r2SCAN predicts that Ti4CuO2 (C2/m) has a V/N of 12.3 Å3/atom. r²SCAN+rVV10 gives cubic zinc telluride (100) with a cubic chromium (100) overlayer, lattice match 2 a minimum atom–atom distance between film and substrate of 2.61 Å and an interfacial dipole of 0.136 eV. MACE-MPA-0 (machine-learned potential) predicts that ordered Cd0.2Zn0.8Se0.2Te0.8 (Imm2) has a ΔEf of -0.53 eV atom⁻¹. r²SCAN+rVV10 with HSE06 band edges predicts that an In vacancy in ordered In0.875Al0.125As (F-43m) (4a site at x = 0, y = 0, z = 0, growth conditions giving the lowest defect formation energy) (remark: further charges may be stable) has a defect formation energy at mid-gap of 2.33 eV. r²SCAN + SOC gives p-type conduction in Sb2SeS2 (R-3m) (remark: The undoped crystal's own electrons and holes change the coefficient by 10 μV/K or more up to 10¹⁸ per cm³ at 600 K and up to 10¹⁹ at 900 K, and the second set's often at heavier doping and lower temperature too. Those values, of which some even have their sign reversed, hang on the gap, and on giving electrons and holes the same relaxation time. r2SCAN usually makes a gap too narrow. HSE06 gives these bands a gap of 0.76 eV) a thermopower at 600 K for a doping level of 1e+18 cm⁻³ of 510 μV K⁻¹, a thermopower at 600 K for a doping level of 1e+19 cm⁻³ of 498 μV K⁻¹, a thermopower at 600 K for a doping level of 1e+20 cm⁻³ of 305 μV K⁻¹ and a thermopower at 600 K for a doping level of 1e+21 cm⁻³ of 129 μV K⁻¹. HSE06 predicts that Cd2CoF6 (P42/mnm) has a maximum absolute local magnetic moment on Co (atomic-sphere integration) of 2.66 μB. r²SCAN+U+rVV10 gives CdFeCl4 (I-4) a distance to the convex hull of 110 meV/atom and a density of 3.20 g/cm^3. PBEsol predicts that CuAu5Sn4 (I4) has an average DOS within approximately ±0.2 eV of the Fermi level of 0.426 states/eV per atom.